Computed values

NbTaGe in I4/mmm, No. 139
functional: MACE-MPA-0 (machine-learned potential)
average volume per atom: 17.4 Å3/atom

ordered Ga0.75Al0.25N in Pm, No. 6
functional: r²SCAN+rVV10
average volume per atom: 11.1 Å3/atom

Ba2(CN2)Cl2 in C2/m
functional: r²SCAN
average volume per atom: 24.9 Å3/atom

Nb2Ni in C2/m, No. 12
functional: r²SCAN+rVV10
average volume per atom: 15.3 Å3/atom